{"compound": "Ti2V2In", "space_group": "I4/mmm", "method": "r²SCAN", "per-atom electron population of the occupied Ti(3d) states": 2.9, "DOS-weighted average of E − EF over occupied Ti 3d states [eV]": -1.51, "per-atom electron population of the occupied V(3d) states": 3.9, "DOS-weighted average of E − EF over occupied V 3d states [eV]": -1.48, "per-atom electron population of the occupied In(5s) states": 1.2, "DOS-weighted average of E − EF over occupied In 5s states [eV]": -6.20}
{"compound": "AsBr6Na2Tl", "space_group": "R3, no. 146", "method": "r2SCAN+rVV10", "per-atom electron population of the occupied Br(4p) states": 5.4, "occupied Br 4p band center relative to the valence band maximum [eV]": -2.10}
{"compound": "InRu4Sc3", "space_group": "R-3m, no. 166", "method": "r²SCAN", "per-atom electron population of the occupied In(5p) states": 2.1, "DOS-weighted average of E − EF over occupied In 5p states [eV]": -3.03}
{"compound": "AgGe4Te5", "space_group": "I4/mmm", "method": "r2SCAN+rVV10", "per-atom electron population of the occupied Ag(4d) states": 9.8, "DOS-weighted average of E − EF over occupied Ag 4d states [eV]": -4.34, "per-atom electron population of the occupied Ge(4s) states": 1.8, "DOS-weighted average of E − EF over occupied Ge 4s states [eV]": -7.54, "per-atom electron population of the occupied Ge(4p) states": 2.2, "per-atom electron population of the occupied Te(5s) states": 1.8}